* rhombohedral Au6Al (No. 148): mBEEF (remark: doubtful: it includes the strain energy of another functional's geometry) formation energy -0.1 eV/atom
* monoclinic Na3Sc2PuS6 (No. 12): r²SCAN shifted to the HSE06 gap refractive index at 589 nm (nearly perpendicular to the ab plane) 2.21, refractive index at 589 nm (at 7° from a) 2.50, refractive index at 589 nm (nearly perpendicular to the ac plane) 2.51
* monoclinic (O2)Bi2F7 (No. 12): r²SCAN+rVV10 mean Bader basin volume (Bi) 16.2 Å³, mean Bader basin volume (O) 14.9 Å³, mean Bader basin volume (F) 16.1 Å³
* triclinic Sr3Pt4Ga7 (No. 2), neutral missing Pt atom (VPt) (5-fold site), supercell of 28 atoms: r²SCAN+SOC density of states within about 0.4 eV of the Fermi level 0.409 states/eV per atom